Calculated properties

formula & symmetry & functional & spin magnetization [T] \\
\hline
MgVO$_5$P & P-1 & r²SCAN+SOC & 0.26 \\
Pt$_2$CoTi & I4/mmm & r²SCAN+SOC & 0.38 \\
Ga$_2$Rh$_4$MnV & P4/mmm & r²SCAN+SOC & 0.64 \\
TaMnS$_4$ & P2/m & r²SCAN+SOC & 0.38 \\